DFT results

Crystal & Symmetry & Theory & Result \\
\hline
orthorhombic BiInSr & No. 62 & r2SCAN+rVV10 & C44 13.5 GPa; C55 13.4 GPa; C66 22.2 GPa \\
tetragonal indium tantalate & No. 109 & DFT (r2SCAN) & C11 426 GPa; C12 28.6 GPa; C13 154 GPa; C33 395 GPa; C44 85.3 GPa; C66 25.9 GPa \\
monoclinic Ta$_{3}$Bi$_{7}$O$_{18}$ & No. 12 & DFT (r2SCAN) & C11 133 GPa; C12 43.3 GPa; C13 43.0 GPa; C22 264 GPa; C23 69.4 GPa; C33 181 GPa \\
(NH4)2C8O4F4 & C2/m & r2SCAN+rVV10 & C11 67.2 GPa; C12 34.4 GPa; C13 21.3 GPa; C22 118 GPa; C23 13.5 GPa; C33 27.2 GPa \\